Computed values

Ca2 Cu1 P3 Zn2 [No. 194] was studied in r2SCAN+SOC (remark: The undoped crystal's own electrons and holes change the coefficient by 10 μV/K or more up to 10¹⁹ per cm³ at 600 K and up to 10¹⁹ at 900 K, and the second set's often at heavier doping and lower temperature too. Those values hang on the gap, and on giving electrons and holes the same relaxation time. r2SCAN usually makes a gap too narrow. HSE06 gives these bands a gap of 0.88 eV), where its undoped Seebeck coefficient with scattering by density of states (300 K) equals 537 μV/K, its undoped Seebeck coefficient with scattering by density of states (600 K) equals 315 μV/K and its undoped Seebeck coefficient with scattering by density of states (900 K) equals 250 μV/K.
Within r2SCAN, La2Ti3O9 [P21] is found to have an elastic constant (C44) of 16.8 GPa, an elastic constant (C55) of 27.7 GPa, an elastic constant (C66) of 38.5 GPa, an elastic constant (C15) of -1.2 GPa, an elastic constant (C25) of -11.6 GPa and an elastic constant (C35) of -20.8 GPa.
Ag2 Hf1 I6 [No. 148] (at the lattice parameters of Na2HfI6) was studied in evGW0@r2SCAN, where its calculated band gap equals 3.10 eV.
Within r2SCAN, Ag1 Au4 Ca3 [No. 123] is found to have a width of hyperbolic range of 0.00 eV and a mean interband ε2 from 800 to 2500 nm of 30.
C10H13ClO2 [No. 4] was studied in r2SCAN+rVV10, where its bulk over shear modulus equals 2.72, its longitudinal sound speed equals 3.57 km/s, its transverse sound speed equals 1.77 km/s, its mean sound speed equals 1.99 km/s, its Debye temperature equals 285 K and its minimum lattice thermal conductivity equals 0.92 W/(m K).
Ag3 Li17 Sn6 [No. 157] was studied in r2SCAN, where its plasma frequency equals 4.18 eV, its rms Fermi velocity equals 6.79 ×10⁵ m/s, its resistivity times mean free path equals 20.9 ×10⁻¹⁶ Ω m², its lowest plasma frequency equals 2.41 eV, its highest plasma frequency equals 4.83 eV and its resistivity times mean free path along best axis equals 16.5 ×10⁻¹⁶ Ω m².
Within r2SCAN with HSE06 band edges, Al_Zn in Mg1 S1 Se1 Zn1 [No. 160] is found to have a transition level above valence band (+1/0) of 2.98 eV and a transition level below conduction band (+1/0) of 0.04 eV.
Within HSE06, Al3 Cu2 Pd1 Zr3 [No. 189] is found to have a lowest optical phonon at the zone centre (negative if imaginary) of 132.2 cm⁻¹.
Within r2SCAN+rVV10, Al1 Ga1 Ni1 Ru1 [No. 47] is found to have a volume of 12.5 Å³ per atom.
Within PBEsol, Rb2Ra2S2O [Cm] is found to have a shear modulus (Hill average) of 8.24 GPa, a Young's modulus (Hill average) of 21.08 GPa, a highest zone-centre vibration of the computed cell of 294.6 cm⁻¹, an energy of mixing from Rb2Ra2O3 and Rb2Ra2S3 in the C2/m structure of 23.26 meV/atom, a Poisson's ratio (Hill average) of 0.279 and a longitudinal speed of sound in a polycrystal of 2.452 km/s.
Co1 Rh2 Ru1 [No. 123] was studied in r2SCAN, where its width of hyperbolic range equals 0.00 eV and its mean interband ε2 from 800 to 2500 nm equals 94.
C13H18N4O3S [P-1] was studied in r2SCAN+rVV10, where its electrons per atom (filled shells, N 2p) equals 3.3, its band centre from the valence band top (filled shells, N 2p) equals -6.41 eV, its electrons per atom (filled shells, S 3p) equals 4.4 and its band centre from the valence band top (filled shells, S 3p) equals -2.10 eV.
Li1 Sn1 Tm1 [No. 186] was studied in r2SCAN, where its permittivity at 633 nm (ε1) equals 3.0 and its permittivity at 633 nm (ε2) equals 27.
cubic CuS2 (100) on orthorhombic Ag2O3 (010) was studied in r2SCAN+rVV10 with HSE06 band edges (remark: this method failed a lab check: a barrier's change between two metals on one substrate), where its electron barrier equals 0.32 eV and its hole barrier equals 1.38 eV.
Within r2SCAN, Ge2 Li1 Sr1 [No. 62] is found to have an absorption of a small sphere in water (400 to 700 nm) of 11 μm²/μm³ and an absorption of a small sphere in water (700 to 1350 nm) of 8.9 μm²/μm³.
Ag2 Al1 Cu1 [No. 139] was studied in RPA@r2SCAN, where its formation energy equals -0.04 eV per atom.
amorphous Si39N36C25 at 3.017 g/cm³ was studied in r2SCAN+rVV10 (remark: a learned potential made the glass), where its mean Born charge (C) equals -1.13 e, its mean Born charge (N) equals -2.71 e and its mean Born charge (Si) equals 3.27 e.
Within r2SCAN, La3 Sb4 Y1 [No. 65] (remark: without LO-TO splitting) is found to have a highest zone-center phonon of 155 cm⁻¹.
The (0001) face of Ag5 Cu3 Pt8 [No. 166] (sites: 1) was studied in RPA, on RPBE's structures, where its adsorption energy of O in the RPA equals 1.29 eV, its adsorption energy of OH in the RPA equals 0.78 eV and its adsorption energy of O less that of OH in the RPA equals 0.51 eV.
MgZn2Hg2Te5 [Imm2] was studied in HSE06, where its lowest optical phonon at the zone centre (negative if imaginary) equals 24.60 cm⁻¹.
Within r2SCAN+U, Rh2O3(II)-type Fe2O3 [No. 60] (T = 600 K) is found to have a lattice thermal conductivity (a) of 4.3 W/(m K), a lattice thermal conductivity (b) of 4.8 W/(m K) and a lattice thermal conductivity (c) of 4.4 W/(m K).
Within HSE06, Ag2 Cu1 Sn4 [No. 12] is found to have a bulk modulus of 66 GPa.
Within r2SCAN+U and HSE06, C3 Cs1 Mn1 N3 [No. 225] is found to have a strongest infrared line of 2034 cm-1, a strongest infrared line's intensity of 3848 km/mol, a total infrared intensity of 11848 km/mol and a highest polar longitudinal frequency of 2111 cm-1.
Bi2 Mo1 S1 [No. 12] was studied in r2SCAN+rVV10, where its mean Bader charge (Mo) equals 0.85 e, its mean Bader charge (Bi) equals -0.02 e and its mean Bader charge (S) equals -0.81 e.